Calculated properties

Formula & Space group & Case & Theory & Remark & Result \\
\hline
GaN (gallium nitride) & - & (Nᵢ–Al_Ga) defect complex & HSE06 & shallow levels aren't counted & highest stable charge state 3 e; most negative stable charge state -1 e \\
AlN (aluminum nitride) & - & (Si_Al–B_Al) defect complex & HSE06 & shallow levels aren't counted & highest stable charge state 2 e; most negative stable charge state -1 e \\
h-boron nitride & P6₃/mmc, No. 194 & (C_N–Al_B) defect complex & HSE06 & shallow levels aren't counted & highest stable charge state 1 e; most negative stable charge state -1 e \\
anatase titanium dioxide & I4₁/amd, No. 141 & (Y_Ti–F_O) defect complex & HSE06 & shallow levels aren't counted & highest stable charge state 1 e; most negative stable charge state 0 e \\
GaAs (gallium arsenide) & - & (Te_As–Ga_As) defect complex & HSE06 & shallow levels aren't counted & highest stable charge state 1 e; most negative stable charge state -1 e \\
beta-Si3N4 & P63/m & Hf on Si's site next to interstitial O & HSE06 & shallow levels aren't counted & highest stable charge state 0 e; most negative stable charge state -2 e \\
monoclinic zirconia & - & Ge_Zr defect & HSE06 & shallow levels aren't counted & highest stable charge state 1 e; most negative stable charge state -2 e \\
4H-silicon carbide & - & (Oᵢ–Sc_Si) defect complex & HSE06 & shallow levels aren't counted & highest stable charge state 1 e; most negative stable charge state -3 e \\
Si (silicon) & - & (Sn_Si–S_Si) defect complex & HSE06 & shallow levels aren't counted & highest stable charge state 2 e; most negative stable charge state 0 e \\
alpha-quartz silica & - & (Hᵢ–Mg_Si) defect complex & HSE06 & the host may rearrange around Mg_Si–H_i(+2); shallow levels aren't counted & highest stable charge state 2 e \\
bixbyite indium oxide & - & (Hᵢ–N_O) defect complex & HSE06 & N_O–H_i(+6) is lower with its parts further apart; N_O–H_i(+6) may not be converged; the host may rearrange around N_O–H_i(+6); shallow levels aren't counted & highest stable charge state 6 e \\
HfZrO₄ (HZO) & Pc, No. 7 & (v_O–La_Zr) defect complex, alloy with ordered site occupancy & HSE06 & shallow levels aren't counted & highest stable charge state 2 e; most negative stable charge state -3 e \\
diamond (carbon) & - & (N_C–N_C) defect complex & HSE06 & shallow levels aren't counted & highest stable charge state 1 e; most negative stable charge state 0 e \\
monoclinic HfO2 & P21/c & Si on Hf's site next to Ti on Hf's site & HSE06 & the host may rearrange around Si_Hf–Ti_Hf(+2); shallow levels aren't counted & highest stable charge state 2 e \\
InP (indium phosphide) & - & Ga_P defect & HSE06 & shallow levels aren't counted & highest stable charge state 4 e; most negative stable charge state -2 e \\
α-quartz GeO2 & P3121 & Al on Ge's site next to N on O's site & HSE06 & Al_Ge–N_O(+2) has rearranged away from the named sites; the host may rearrange around Al_Ge–N_O(+2); shallow levels aren't counted & highest stable charge state 2 e \\